r²SCAN+rVV10 gives Ge–Te–Se glass (42 at.% Ge, 35 at.% Te and 23 at.% Se) (remark: a learned potential made the glass) a density of 5.101 g/cm³, a Young's modulus of 23.735 GPa, a mean coordination of 2.843, a mean bond length of 2.586 Å and a formation energy of -0.033 eV/atom.

DFT (r2SCAN) predicts that Al$_4$AgCa (space group #12) has an interband ε2 (3 eV) of 14 and an interband ε2 (5 eV) of 3.6.

r²SCAN+SOC predicts that positive charge carriers (holes) in AuRbBr$_3$ (space group #12) (remark: The undoped crystal's own electrons and holes change the coefficient by 10 μV/K or more up to 10¹⁹ per cm³ at 600 K and up to 10²⁰ at 900 K, and the second set's often at heavier doping and lower temperature too. Those values, of which some even have their sign reversed, hang on the gap, and on giving electrons and holes the same relaxation time. r2SCAN usually makes a gap too narrow. HSE06 gives these bands a gap of 0.76 eV) has a highest power factor over relaxation time (300 K) of 15 ×10¹⁰ W/(m K² s), a highest power factor over relaxation time (600 K) of 36 ×10¹⁰ W/(m K² s) and a highest power factor over relaxation time (900 K) of 47 ×10¹⁰ W/(m K² s).

DFT (r2SCAN) gives AlAuTi$_4$C$_2$ (space group #187) a magnetisation of 0.042 T and a spin polarisation at Fermi level of -17 %.

r²SCAN+U predicts that NaCo(SO4)F·2H2O (space group P21/m) (remark: without LO-TO splitting) has a highest zone-center phonon frequency of 3598 cm⁻¹.

DFT (r2SCAN) gives FeY$_2$Si (space group #38) a permittivity at 633 nm (ε1) of 3.1 and a permittivity at 633 nm (ε2) of 16.

r²SCAN+U predicts that FeGeF$_6$ (space group #2) has a bulk modulus of 32 GPa.

r²SCAN with HSE06 band edges predicts that Sc4SeS5 (space group C2/m) has a p type limit above valence band of 0.99 eV and a n type limit below conduction band of -1.09 eV.

r²SCAN and HSE06 predicts that MnZn$_4$S$_5$ (space group #156) (remark: signs depend on the cell's orientation) has a piezoelectric stress coefficient (e15) of -0.12 C/m², a piezoelectric stress coefficient (e22) of -0.02 C/m², a piezoelectric stress coefficient (e31) of -0.13 C/m² and a piezoelectric stress coefficient (e33) of 0.17 C/m².

r²SCAN+rVV10 predicts that FeOCl-type titanium nitride iodide (remark: without LO-TO splitting) has a highest zone-center phonon frequency of 627 cm⁻¹.

DFT (r2SCAN) gives RuLa$_3$Ca (space group #221) a nearest neighbours (La–Ru) of 2.83 Å and a nearest neighbours (Ca–La) of 4.00 Å.

r²SCAN+rVV10 with HSE06 band edges predicts that a F dopant on a Te site (FTe) in ordered Mg$_{0.25}$Hg$_{0.5}$Cd$_{0.25}$Te (space group #121) (at the chemical potential limit most favorable to the defect) has a formation energy with Fermi level at valence band top (charge +1) of 1.24 eV, a formation energy with Fermi level at valence band top (charge -1) of 3.03 eV, a formation energy with Fermi level at valence band top (charge -2) of 4.68 eV and a formation energy with Fermi level at valence band top (charge -3) of 5.77 eV.

r²SCAN+rVV10 gives silicon aluminum tellurium oxide glass (Si/(Si+Al+Te) = 0.38, Al/(Si+Al+Te) = 0.05) (remark: a learned potential made the glass) a density of 4.371 g/cm³, a Young's modulus of 52.758 GPa, a mean coordination of the cations of 4.035, a mean bond length of 1.818 Å and a formation energy of -1.875 eV/atom.

DFT (r2SCAN) predicts that ordered LaScHf$_{0.5}$Zr$_{0.5}$Pt$_2$ (space group #21) has a volume of 23.0 Å³ per atom.

MS-B86bl gives an Os dopant on a Fe site (Os$_{Fe}$) in FeV$_3$Nb$_2$ (space group #166) (1-in-4 replacement) a density of states within about 0.4 eV of the Fermi level of 0.966 states/eV per atom.

r²SCAN shifted to the HSE06 gap gives LaAu$_2$S$_4$O$_{16}$ (space group #12) a theoretical onset above band gap of 0.09 eV, an onset of direct absorption at 10 per μm of 4.03 eV, a direct absorption at 589 nm of 0.00 per μm and an efficiency of an ideal solar cell 0.5 μm thick by direct absorption of 3.9 %.

DFT (r2SCAN) gives Rb3NaRu2O8 (space group P-3m1) an elastic constant (C11) of 51.0 GPa, an elastic constant (C12) of 18.9 GPa, an elastic constant (C13) of 11.6 GPa, an elastic constant (C33) of 83.2 GPa, an elastic constant (C44) of 12.8 GPa and an elastic constant (C14) of 0.7 GPa.

hybrid DFT (HSE06) predicts that MnSr$_2$O$_3$Br (space group #129) has a theoretical least direct gap of 0.93 eV.

r²SCAN+U predicts that PbZnMnF6 (space group P-31c) has a site moments (Mn) of 4.26 μB.

DFT (r2SCAN) predicts that Ca$_2$Ge$_7$O$_{16}$ (space group #117) has a vibrational free energy (50 K) of 78 meV/atom, a vibrational free energy (100 K) of 76 meV/atom, a vibrational free energy (200 K) of 69 meV/atom, a vibrational free energy (298 K) of 55 meV/atom, a vibrational free energy (600 K) of -21 meV/atom and a vibrational free energy (1000 K) of -177 meV/atom.

DFT (r2SCAN) predicts that AlMgSr$_3$ (space group #63) has a unscreened plasma energy of free electrons of 2.45 eV, a least unscreened plasma energy over polarisations of 2.36 eV, a lowest plasmon of 9.26 eV, a plasmonic quality −ε1/ε2 at 633 nm of 0.72, a sunlight absorbed by an opaque piece of 38 % and a daylight through a 10 nm film of 43 %.

r²SCAN+rVV10 gives hafnium silicon strontium zirconium oxide glass (Si/(Hf+Si+Sr+Zr) = 0.24, Sr/(Hf+Si+Sr+Zr) = 0.11, Zr/(Hf+Si+Sr+Zr) = 0.11) (remark: a learned potential made the glass; this method failed its lab check; its conductivities tend to be low) a Allen-Feldman thermal conductivity at 300 K of 0.682 W/(m K) and a thermal diffusivity at 300 K of 0.299 mm²/s.

r²SCAN+rVV10 gives LiH$_4$IO$_6$·H$_2$O (space group #2) a theoretical band gap of 3.39 eV.

DFT-LDA gives BeZnPb2As4 (space group I-4) a density of states within about 0.4 eV of the Fermi level of 0.115 states/eV per atom.